First-principles data

r²SCAN+rVV10 gives tetragonal Bi2O2Te(101) covered by tetragonal ZrSiO4(100) a separation work of 0.56 J/m2, a d_min (film–substrate) of 1.99 Å and an interfacial dipole of 1.38 eV.
DFT-r2SCAN gives Re2N (space group P63/mmc, #194) a formation energy of -0.05 eV per atom. Experiment gives Re2N (phase not stated) a formation enthalpy of 4.1 kJ/mol (298 K).
r²SCAN+U predicts that manganoblödite (Na2Mn(SO4)2·4H2O) has a V_zz(Na) of -0.67 ×10²¹ V/m², an EFG asymmetry parameter η at the Na site of 0.39, a magnitude of the Na quadrupole coupling constant of 1.70 MHz, a highest pure quadrupole resonance frequency of sodium of 0.869 MHz, a V_zz(Mn) of -1.72 ×10²¹ V/m² and an EFG asymmetry parameter η at the Mn site of 0.51.
MS-B86bl gives Ti3Sn (space group Pm-3m) an atomic volume of 18.0 Å^3/atom.